Calculated properties

1. MgSn2S3 (P-3m1): PET-MAD-S 1.6 (machine-learned potential) unit cell volume 134.3 Å³, number of formula units Z 1, volume per atom 22.39 Å³
2. TiVNb2O8 (Immm): PBEsol unit-cell volume 261.5 Å³, number of formula units Z 2
3. Zr2N2O (I4/mmm): r2SCAN unit cell volume 178.0 Å³, number of atoms in the cell 10
4. Sr2LaO3 (P-3m1): r2SCAN cell volume 205.9 Å³, number of atoms in the cell 12
5. Ir4GaGe3 (R3): r2SCAN+rVV10 volume of the conventional unit cell (hexagonal axes, Z = 3) 347.5 Å³
6. Sc3Au2Cu (P-3m1): r2SCAN cell volume 224.0 Å³, number of formula units Z 2, volume per atom 18.66 Å³
7. Mn4Ni2PdCu9 (P4/mmm): r2SCAN cell volume (Z = 1) 196.5 Å³
8. Hf2IrAl8 (P4/mmm): r2SCAN volume of the unit cell 184.9 Å³, number of formula units Z 1
9. Ta2V2Cr7WMo4 (I-42m): r2SCAN conventional cell volume 441.8 Å³, number of atoms in the cell 32
10. CrTaN2 (P4/mmm): SevenNet-0 (machine-learned potential) volume of the unit cell (4 atoms) 39.61 Å³
11. PdNiS2 (Pmm2): PET-OMat-S (machine-learned potential) cell volume V (8 atoms) 140.3 Å³
12. Na3InI3Cl3 (P1): r2SCAN+D3(BJ)-ATM unit cell volume (10 atoms) 306.4 Å³
13. AgInSe2 (R-3m): PET-OMat-S (machine-learned potential) unit cell volume (hexagonal axes) 276.4 Å³, number of atoms in the cell 12
14. Y2FeNiSi4 (Amm2): r2SCAN conventional cell volume 262.7 Å³, number of formula units Z 2
15. CsAlCl4 (Pnma): PET-OMat-S (machine-learned potential) unit-cell volume (Z = 4) 849.7 Å³
16. Cs2CdGe3Se8 (P212121): revPBE (remark: it relaxed far from the starting structure) cell volume V 2224 Å³, number of atoms in the cell 56, volume per atom 39.71 Å³
17. Ce2Mn3Cu9P7 (P-6): r2SCAN cell volume V (Z = 1) 306.8 Å³
18. SnGe3Te4 (Pmmm): PET-OMAD-S (machine-learned potential) unit-cell volume 215.4 Å³, number of atoms in the cell 8, volume per atom 26.93 Å³
19. ScB3N4 (P-4m2): PBEsol unit cell volume (Z = 1) 60.05 Å³, volume per atom 7.506 Å³
20. SrCa3Ni2 (C2/m): r2SCAN+rVV10 unit cell volume (24 atoms) 730.1 Å³, volume per atom 30.42 Å³
21. Al3InN4 (P-43m): PET-OMat-S (machine-learned potential) conventional cell volume 94.76 Å³, number of atoms in the cell 8
22. AlIn3SbN3 (R3m): MACE-MPA-0 (machine-learned potential) unit cell volume (hexagonal axes) 435.1 Å³, number of formula units Z 3
23. La3Fe2N6 (I4/mmm): PET-OMat-S (machine-learned potential) cell volume 296.3 Å³, number of formula units Z 2, volume per atom 13.47 Å³
24. Cs5RbF6 (P-3m1): SevenNet-0 (machine-learned potential) unit-cell volume (Z = 1) 332.6 Å³, volume per atom 27.71 Å³
25. GaAl2Sb3 (Imm2): PBE volume of the conventional unit cell 362.1 Å³, number of formula units Z 2
26. KFeCl3 (Pnma): PBE unit cell volume (20 atoms) 494.6 Å³, volume per atom 24.73 Å³
27. Zr2Co2Al (C2/m): PET-OMat-S (machine-learned potential) cell volume 161.0 Å³, number of formula units Z 2, volume per atom 16.10 Å³
28. CuIr (P-6m2): PET-OMAD-S (machine-learned potential) cell volume V 25.93 Å³, number of formula units Z 1
29. PrMg2Cu9 (P63/mmc): r2SCAN volume of the conventional unit cell (Z = 2) 350.4 Å³
30. KRuBr6 (F-43m): r2SCAN+rVV10 cell volume (Z = 4) 1045 Å³, volume per atom 32.66 Å³
31. Cu2HgSiS4 (Pmn21): PET-OMAD-S (machine-learned potential) unit cell volume (Z = 2) 300.1 Å³
32. In2AlGaS4 (I-42m): HSE06 unit cell volume 368.7 Å³, number of formula units Z 2